Calculated properties

formula, symmetry, system, experiment, functional, result
Na₄TiSe₄ (sodium titanium selenide), Pnma, -, -, r²SCAN+rVV10 with independent particles and HSE06's gap, ε_∞ (IPA) 4.78; Abbe value 8.1; polarization-dependent absorption edge shift 0.08 eV; photovoltaic efficiency limit for an absorber thickness of 500 nm 2.9 %; absorption coefficient at 589 nm 0.00 per μm
CsAu₃Se₂ (cesium gold selenide), P3̄m1, -, -, "an independent-particle absorption spectrum (r²SCAN+rVV10, shifted to HSE06's gap)", ε_∞ (IPA) 6.48; polarization-dependent absorption edge shift 0.04 eV; calculated energy of the absorption threshold above the fundamental gap 0.20 eV
spinel MgLu₂Se₄, -, "gap: HSE06, wavelength: 589, thickness: 500", -, r²SCAN+rVV10 with independent particles and HSE06's gap, ε_∞ (IPA) 5.82
RbSbB₂O₆, Pmn2₁, -, -, r²SCAN with independent particles and HSE06's gap, ε_∞ (IPA) 2.69; Abbe value 57.2; polarization-dependent absorption edge shift 0.45 eV; absorption coefficient at 589 nm 0.00 per μm
SnBrCl, Pnma, -, -, r²SCAN+rVV10 with independent particles and HSE06's gap, ε_∞ (IPA) 5.49; Abbe value 14.4; polarization-dependent absorption edge shift 0.30 eV; photovoltaic efficiency limit for an absorber thickness of 500 nm 0.2 %; absorption coefficient at 589 nm 0.00 per μm
WS₂ (tungsten disulfide), R3̄m, -, "WS2 (3R, R3m): electronic permittivity 19 (in the basal plane, 298 K, derived from reflectance at 0.83 um)", r²SCAN+D4 with independent particles and r²SCAN+D4's gap, ε_∞ (IPA) 11.00; polarization-dependent absorption edge shift 0.80 eV
Pb₂SBr₂, R3̄m, -, -, r²SCAN+rVV10 with independent particles and r²SCAN+rVV10's gap, ε_∞ (IPA) 7.37; polarization-dependent absorption edge shift 0.53 eV
Hg₃Ge₃Si₅O₁₇, P1, -, -, r²SCAN with independent particles and HSE06's gap, ε_∞ (IPA) 2.88; polarization-dependent absorption edge shift 1.36 eV; photovoltaic efficiency limit for an absorber thickness of 500 nm 2.2 %; absorption coefficient at 589 nm 0.00 per μm
tetragonal sodium thioantimonate, P4̄2₁c, -, -, "an independent-particle absorption spectrum (r²SCAN, shifted to HSE06's gap)", ε_∞ (IPA) 4.56; long-wavelength birefringence in the independent-particle approximation 0.019; zero-frequency IPA refractive index n(0) 2.14; Abbe value 14.0; polarization-dependent absorption edge shift 0.11 eV; calculated energy of the absorption threshold above the fundamental gap 0.39 eV
NaZn₃GaO₅ (sodium zinc gallium oxide), P1, "gap: HSE06, wavelength: 589, thickness: 500", -, r²SCAN with independent particles and HSE06's gap, ε_∞ (IPA) 3.37
Sc2Hf2O7, Amm2, -, -, "an independent-particle absorption spectrum (r²SCAN, shifted to HSE06's gap)", ε_∞ (IPA) 4.26; polarization-dependent absorption edge shift 0.20 eV; absorption coefficient at 589 nm 0.00 per μm; birefringence value (Δn) at λ = 589 nm 0.033; calculated energy of the absorption threshold above the fundamental gap 0.33 eV
Hg₂Mo₂O₇ (mercury molybdenum oxide), P1̄, -, -, r²SCAN with independent particles and HSE06's gap, ε_∞ (IPA) 4.88; Abbe value 15.7; polarization-dependent absorption edge shift 0.14 eV; absorption coefficient at 589 nm 0.00 per μm